Q: What does DFT-r2SCAN give for LiMg2In [F-43m]?
A: The density is 3.42 g/cm³, the cohesive energy is 2.03 eV/atom and the states at Fermi level is 0.281 per eV per atom.

Task: estimate the r2SCAN+rVV10 result for CoFe2S6 [P21].
Answer: density 4.91 g/cm³, energy above competing phases 20 meV/atom, cohesive energy 4.23 eV/atom and states at Fermi level 0.12 per eV per atom

Task: estimate the DFT-r2SCAN result for LuZnAsO [#166].
Answer: density 8.24 g/cm³, energy above competing phases 27 meV/atom and cohesive energy 4.83 eV/atom

Task: estimate the r2SCAN+rVV10 result for MnH3AsO6 [#173].
Answer: density 3.95 g/cm³, energy above competing phases 23 meV/atom and cohesive energy 4.18 eV/atom